Simulation summary

rutile tin(IV) oxide, O vacancy adjacent to a N-on-O substitution; hybrid DFT (HSE06) (remark: N_O–v_O(+6) may not be converged; the host may rearrange around N_O–v_O(+6); shallow levels aren't counted); highest stable charge state: 6 e
zinc-blende gallium(III) antimonide, antisite Ga on the Sb sublattice adjacent to antisite Ga on the Sb sublattice; hybrid DFT (HSE06) (remark: shallow levels aren't counted); highest stable charge state: -2 e; lowest stable charge state q$_{min}$: -3 e
wurtzite GaN (P63mc), B on Ga's site next to interstitial F; hybrid DFT (HSE06) (remark: B_Ga–F_i(+1) can rearrange into a lower defect; B_Ga–F_i can rearrange into a lower defect; the host may rearrange around B_Ga–F_i(+1); shallow levels aren't counted); highest stable charge state: 1 e
diamond-cubic germanium, F interstitial defect adjacent to substitutional Al; hybrid DFT (HSE06) (remark: shallow levels aren't counted); highest stable charge state: 0 e; lowest stable charge state q$_{min}$: -2 e
cubic diindium trioxide, F interstitial defect adjacent to a Zn-on-In substitution; hybrid DFT (HSE06) (remark: Zn_In–F_i(+1) can rearrange into a lower defect; Zn_In–F_i can rearrange into a lower defect; shallow levels aren't counted); highest stable charge state: 1 e
beta-gallium sesquioxide, interstitial O adjacent to a Ge-on-Ga substitution; hybrid DFT (HSE06) (remark: shallow levels aren't counted); highest stable charge state: 2 e; lowest stable charge state q$_{min}$: -1 e
monoclinic zirconium(IV) oxide (P2$_1$/c), Si-on-Zr substitution adjacent to a Sc-on-Zr substitution; hybrid DFT (HSE06) (remark: the host may rearrange around Sc_Zr–Si_Zr(+2); shallow levels aren't counted); highest stable charge state: 2 e
hexagonal lanthanum sesquioxide (P-3m1), Sr-on-La substitution adjacent to a N-on-O substitution; hybrid DFT (HSE06) (remark: N_O–Sr_La(+6) may not be converged; shallow levels aren't counted); highest stable charge state: 6 e
CaF2 (Fm-3m), interstitial F next to interstitial H; hybrid DFT (HSE06) (remark: shallow levels aren't counted); highest stable charge state: 1 e; lowest stable charge state q$_{min}$: -2 e
diamond cubic elemental silicon (Fd-3m), substitutional Sb adjacent to substitutional C; hybrid DFT (HSE06) (remark: shallow levels aren't counted); highest stable charge state: 1 e; lowest stable charge state q$_{min}$: -1 e
alpha-Al2O3 (R-3c), N on O's site; hybrid DFT (HSE06) (remark: N_O(+4) may not be converged; shallow levels aren't counted); highest stable charge state: 4 e
ZrSiO$_4$ (zirconium(IV) silicate) (I4$_1$/amd), Y-on-Zr substitution adjacent to a La-on-Zr substitution; hybrid DFT (HSE06) (remark: a lower state of La_Zr–Y_Zr(+1) may be missing; shallow levels aren't counted); highest stable charge state: 1 e